DFT results

With DFT (PBEsol), we obtain for fluorite-type SiO2 in Fm-3m, No. 225 a ΔE (vs. P3121 phase) of 1120 meV atom⁻¹.